Compound, Symmetry, Method, Remark, Result
Ge2C3, #160, rVV10, -, volume of the unit cell (hexagonal axes) 350.6 Å³; number of formula units Z 6; volume per atom 11.69 Å³
Al2Co, #164, EAM (force field), doubtful: it relaxed to a cell whose proportions differ from the given one's by over 8%, unit cell volume (Z = 1) 43.86 Å³
Ag2AuI3, #63, GGA-PBEsol, -, conventional cell volume 668.1 Å³; number of formula units Z 4
Cr2AgTe4, Fd-3m, GGA-PBEsol, -, unit cell volume (56 atoms) 1434 Å³
Ni5GeB2, #140, r²SCAN, -, unit-cell volume (32 atoms) 310.7 Å³; volume per atom 9.710 Å³
SnCa2Sb2, #71, r²SCAN, -, unit cell volume (10 atoms) 294.9 Å³; volume per atom 29.49 Å³
IrCoBi2Se2, #19, r2SCAN+rVV10, -, unit cell volume 490.6 Å³; number of atoms in the cell 24
Ag2CdGeS4, I-42m, GGA-PBEsol, -, conventional cell volume (Z = 2) 357.2 Å³
C6H14As4O4Te2, #2, rVV10, -, cell volume V 440.2 Å³; number of formula units Z 1
AuBiOTe, P4/nmm, GGA-PBEsol, -, cell volume V (Z = 2) 163.7 Å³
RhNaRb2I6, #164, optB88-vdW, -, cell volume (Z = 1) 408.1 Å³
TaAs, #109, r²SCAN, -, unit cell volume 139.2 Å³; number of formula units Z 4
CdCa3Rb4Cl12, #229, LDA, -, volume of the unit cell 1117 Å³; number of formula units Z 2; volume per atom 27.92 Å³
LaPbPSe, #160, LAK, -, "cell volume (hexagonal axes, 12 atoms) 369.5 Å³"
Ru2ZrSc, #225, r²SCAN, -, cell volume V (16 atoms) 268.0 Å³; volume per atom 16.75 Å³
In2AuLa6, #189, GGA-PBEsol, -, unit cell volume (9 atoms) 271.2 Å³
In2SrBa, #160, MACE-MPA-0 (machine-learned potential), -, unit cell volume (hexagonal axes) 487.5 Å³; number of formula units Z 3
AlAgSi2N4, #82, GGA-PBE, -, unit cell volume (Z = 2) 171.7 Å³
CdGeN2, #166, GGA-PBEsol, -, "volume of the conventional unit cell (hexagonal axes, Z = 3) 131.5 Å³; volume per atom 10.96 Å³"
SnCu2MgSe4, #12, PET-OMAD-S (machine-learned potential), doubtful: it relaxed to a cell whose proportions differ from the given one's by over 8%, unit cell volume 305.3 Å³; number of atoms in the cell 16
Al4CuTi, #139, OFR2, -, cell volume 219.0 Å³; number of formula units Z 2
AgLi2F3, #193, WC, -, cell volume (Z = 2) 129.0 Å³; volume per atom 10.75 Å³
AgLi4, #87, GGA-PBEsol, -, unit cell volume 166.8 Å³; number of atoms in the cell 10
galena (PbS), -, vdW-DF2, -, volume of the conventional unit cell (Z = 4) 235.8 Å³; volume per atom 29.47 Å³
Zn3Hf2Si, #69, GGA-PBEsol, -, conventional cell volume 759.3 Å³; number of formula units Z 8; volume per atom 15.82 Å³
Sr2Nb2O7, C2/m, SCAN+rVV10, -, unit cell volume 388.3 Å³; number of atoms in the cell 22
Sn2GaSb, #166, r2SCAN+rVV10, -, unit-cell volume (hexagonal axes) 304.4 Å³; number of atoms in the cell 12; volume per atom 25.37 Å³
MgSrF4, #4, r2SCAN+D4, -, unit cell volume (72 atoms) 944.6 Å³; volume per atom 13.12 Å³
Cr2GeVS6, R3, r²SCAN, -, "unit-cell volume (hexagonal axes, Z = 3) 524.4 Å³"
TiHfY2O7, #8, GGA-PBE, -, conventional cell volume (44 atoms) 569.6 Å³; volume per atom 12.95 Å³
Hg3SSe2, #36, PET-MAD-S 1.6 (machine-learned potential), -, unit cell volume 685.2 Å³; number of formula units Z 4; volume per atom 28.55 Å³
rock-salt AgCl, -, vdW-DF-cx, -, unit-cell volume (8 atoms) 167.5 Å³